DFT results

Crystal, Symmetry, Functional, "Band centre from the Fermi level (filled shells, Se 4p) [eV]"
Y6As5Se, No. 12, r²SCAN, -4.54